Calculated properties

Q: What does r²SCAN give for Zr2RhPd (space group Amm2)?
A: The Rh-site V_zz is 4.81 ×10²¹ V/m², the (V_xx − V_yy)/V_zz at the Rh site is 0.69, the Pd-site V_zz is 7.81 ×10²¹ V/m², the (V_xx − V_yy)/V_zz at the Pd site is 0.09, the Pd quadrupolar coupling magnitude is 125 MHz and the highest nuclear quadrupole resonance frequency of palladium is 37.3 MHz.

Q: What does r²SCAN give for FeNi15Zn4 (space group P4/mmm)?
A: The Fe-site V_zz is 0.03 ×10²¹ V/m².

Q: What does r²SCAN give for La2Ni2GeSi (space group P4mm)?
A: The Ni-site V_zz is 0.92 ×10²¹ V/m², the (V_xx − V_yy)/V_zz at the Ni site is 0.49, the Ni quadrupolar coupling magnitude is 3.61 MHz, the highest nuclear quadrupole resonance frequency of nickel is 1.88 MHz, the Ge-site V_zz is 1.98 ×10²¹ V/m² and the (V_xx − V_yy)/V_zz at the Ge site is 0.00.

Q: What does r2SCAN+rVV10 give for Ca4ScTe5 (space group I4/mmm)?
A: The Sc-site V_zz is -1.75 ×10²¹ V/m², the (V_xx − V_yy)/V_zz at the Sc site is 0.00, the Sc quadrupolar coupling magnitude is 9.30 MHz and the highest nuclear quadrupole resonance frequency of scandium is 1.99 MHz.

Task: estimate the r2SCAN+U result for MgMnV4O12 (space group C2).
Answer: Mg-site V_zz -1.19 ×10²¹ V/m², (V_xx − V_yy)/V_zz at the Mg site 0.40, Mg quadrupolar coupling magnitude 5.72 MHz, highest nuclear quadrupole resonance frequency of magnesium 1.67 MHz, Mn-site V_zz 2.70 ×10²¹ V/m² and (V_xx − V_yy)/V_zz at the Mn site 0.61

Task: estimate the r2SCAN+rVV10 result for Ba5In2As6 (space group Pbam).
Answer: In-site V_zz 12.2 ×10²¹ V/m², (V_xx − V_yy)/V_zz at the In site 0.01, In quadrupolar coupling magnitude 228 MHz and highest nuclear quadrupole resonance frequency of indium 38.0 MHz

Task: estimate the r2SCAN+rVV10 result for C7H5BiMoO2 (space group C2/c).
Answer: Mo-site V_zz 13.9 ×10²¹ V/m², (V_xx − V_yy)/V_zz at the Mo site 0.31, Mo quadrupolar coupling magnitude 7.37 MHz, highest nuclear quadrupole resonance frequency of molybdenum 2.17 MHz, Bi-site V_zz 55.4 ×10²¹ V/m² and (V_xx − V_yy)/V_zz at the Bi site 0.88

Q: What does r²SCAN give for brownmillerite Ca2Al2O5?
A: The Ca-site V_zz is 2.27 ×10²¹ V/m², the (V_xx − V_yy)/V_zz at the Ca site is 0.19, the Ca quadrupolar coupling magnitude is 2.24 MHz and the highest nuclear quadrupole resonance frequency of calcium is 0.477 MHz.